[HSE06+D3(BJ)] Hf₂PtS₄Se₂ (space group #156): unit cell volume (9 atoms) = 187.6 Å³
[HSE] Cs₂YScTe₄ (space group #164): unit cell volume (8 atoms) = 301.9 Å³